- Bi₅Th₄Ca (Immm): r²SCAN calculated density 9.76 g cm⁻³, energy relative to competing phases 0 meV per atom, cohesive energy 4.57 eV atom⁻¹, electronic DOS g(E_F) 0.54 per eV per atom
- Bi₆Ba₈O₂₁ (P-1): r²SCAN Ba 5p orbital occupancy per atom 5.9, band center ε_5p − E_F of occupied Ba states -11.75 eV, Bi 6s orbital occupancy per atom 1.2, band center ε_6s − E_F of occupied Bi states -9.14 eV, Bi 6p orbital occupancy per atom 1.2, band center ε_6p − E_F of occupied Bi states -4.57 eV
- Ga₃Fe₂Ti₃ (P-62m): vdW-DF2 density of states within about 0.4 eV of the Fermi energy 0.715 states/eV per atom
- Bi₂InK₃ (Ibam): HSE theoretical smallest direct gap 0.74 eV
- NbZrC₂ (R-3m): r²SCAN B_0 271 GPa
- Ir₃ZrB₄(10-10) slab (P6₃/m), top layer Ir, then ZrIr: r²SCAN workfunction 4.2 eV
- ZnAgNaF₄ (Imma), Znᵢ: HSE (remark: further charges may be stable) (2+/1+) CTL above the VBM 2.99 eV, (2+/1+) CTL below the CBM 0.79 eV, (1+/0) CTL above the VBM 3.00 eV, donor ionization energy (1+/0) 0.78 eV
- Tl2SnPbS3 (Cm): mBEEF (remark: doubtful: it includes the strain energy of another functional's geometry) Tl₂Pb₂S₃–Tl₂Sn₂S₃ mixing energy (C2/m endmembers as reference) 0.854 meV per atom
- Al₄Ga₂Ba (Cmmm): r²SCAN ε″ (interband, 0.5 eV) 65, ε″ (interband, 0.75 eV) 38, ε″ (interband, 1 eV) 44, ε″ (interband, 1.25 eV) 38, ε″ (interband, 1.5 eV) 40, ε″ (interband, 2 eV) 33
- Bi₂BaNa₄ (R-3m): r2SCAN+rVV10 energy above the convex hull 13 meV per atom, cohesive energy 2.38 eV atom⁻¹, calculated density 4.71 g cm⁻³, formation energy with SOC -0.672 eV atom⁻¹
- CaY3O2N2 (P4/mmm), compare: mixture: DFT-LDA V_LDA 13.49 Å³ per atom, formation energy in the local density approximation -2.706 eV atom⁻¹
- ZnTiAs2O6 (Cm): r2SCAN shifted to the HSE06 gap static refractive index n(0) 2.02, electronic part of the relative permittivity (ε_el) 4.06, refractive index at 589 nm 2.07, optical birefringence (λ → ∞) 0.159, birefringence value (Δn) at λ = 589 nm 0.187, Abbe number 24
- Pd₃Te₂ (Cmcm): r2SCAN+rVV10 elastic shear modulus 29 GPa, elastic modulus (E) 82 GPa
- SnCsSe₃ (P-1), V_{Se}, site 2i at 0.19 0.62 0.61: r2SCAN+rVV10 with HSE06 band edges (remark: further charges may be stable; From another starting structure this defect rearranged the whole cell, so a lower form exists, its energies are upper limits, and its levels may be wrong) (2+/0) CTL above the VBM 0.69 eV, (2+/0) CTL below the CBM 1.21 eV, acceptor ionization energy (0/1−) 1.58 eV, (0/1−) CTL below the CBM 0.31 eV, (1−/2−) CTL above the VBM 1.67 eV, (1−/2−) CTL below the CBM 0.22 eV
- W₄LuNa₅O₁₆ (I4₁/a): r²SCAN ab-plane hole mass 14 mₑ, effective hole mass along the crystallographic c axis 12 mₑ
- B4NP2As (Cm): GGA-PBEsol B_0 185 GPa
- TiRbBr₃ (P-1): r2SCAN+U+rVV10 shifted to the HSE06 gap static refractive index n(0) 1.84, electronic part of the relative permittivity (ε_el) 3.40, refractive index at 589 nm 1.89, optical birefringence (λ → ∞) 0.062, birefringence value (Δn) at λ = 589 nm 0.078, absorption threshold for vertical transitions at α = 1 μm⁻¹ 3.67 eV
- HgCd4STe4 (R3m), +1.6% biaxial strain in the (0001) plane, other dimensions held: Stillinger-Weber (force field) wavenumber of the lowest-lying optical phonon at the Brillouin zone centre (negative if imaginary) 28.86 cm⁻¹
- HfRbSe₂F (P2₁/m): r2SCAN+rVV10 average net Bader charge per Rb atom 0.85 e, average net Bader charge per Hf atom 2.28 e, average net Bader charge per Se atom -1.18 e, average net Bader charge per F atom -0.78 e
- Ag13In3 (Amm2), Hg substituting for In (next to 11 Ag and 1 In), 1 in 6: PET-OMat-S (machine-learned potential) ΔE_sub 0.3 eV
- MnZr₅Sb₂ (I4/mcm): r²SCAN stiffness coefficient c11 220 GPa, stiffness coefficient c12 80.7 GPa, stiffness coefficient c13 59.8 GPa, stiffness coefficient c33 178 GPa, stiffness coefficient c44 44.2 GPa, stiffness coefficient c66 82.9 GPa
- Al₂GaSb₃ (I-4m2), at 0.5 GPa: r²SCAN (remark: without LO-TO splitting) highest phonon wavenumber at q = 0 (without LO–TO splitting) 344 cm⁻¹
- LiNaTe (Pnma): r2SCAN+rVV10 Pugh's ratio B/G 1.54, longitudinal acoustic velocity 3.72 km s⁻¹, shear sound velocity 2.20 km s⁻¹, mean sound speed 2.43 km s⁻¹, Debye temp. 251 K, minimal lattice thermal conductivity (k_min) 0.54 W/m-K
- Chevrel phase Mo₆CeS₈: r2SCAN+rVV10 V/N 18 Å³ per atom